Calculated properties

At the HSE06 hybrid DFT level, Al 2p3/2 core electrons in MoAl5 intermetallic (P6322) shows a binding energy EB (EF = 0) of 72.75 eV.
At the r2SCAN meta-GGA level, Y 3d core electrons in yttrium germanide Y5Ge3 (P63/mcm) (reference: yttrium, in space group 194) shows a binding energy EB (EF = 0) of 155.99 eV, a ΔBE of 0.19 eV, an initial-state contribution to the binding energy shift of 0.08 eV and a final-state contribution to the CLS of 0.11 eV.
At the r2SCAN meta-GGA level, the In 3d core level of Sr5In2Bi6 (Pbam) (reference: indium, in space group 139) shows a binding energy EB (EF = 0) of 444.08 eV, a ΔBE of 0.18 eV, an initial-state contribution to the binding energy shift of -0.06 eV and a final-state contribution to the CLS of 0.24 eV.
According to r2SCAN meta-GGA, Nb 3d core electrons in hexagonal niobium diboride (reference: niobium, in space group 229) has a binding energy EB (EF = 0) of 203.94 eV, a ΔBE of 1.64 eV, an initial-state contribution to the binding energy shift of 1.63 eV and a final-state contribution to the CLS of 0.02 eV.
At the r2SCAN meta-GGA level, the Co 2p core level of VCo3 (Pm-3m) (reference: CoTe2, in space group 164) shows a binding energy EB (EF = 0) of 778.24 eV, a ΔBE of 0.18 eV, an initial-state contribution to the binding energy shift of 0.69 eV and a final-state contribution to the CLS of -0.51 eV.
At the r2SCAN meta-GGA level, Ru 3d core electrons in strontium calcium ruthenium silicide SrCaRu2Si4 (Pm) (reference: ruthenium, in space group 194) shows a binding energy EB (EF = 0) of 279.32 eV, a ΔBE of -0.68 eV, an initial-state contribution to the binding energy shift of -0.94 eV and a final-state contribution to the CLS of 0.26 eV.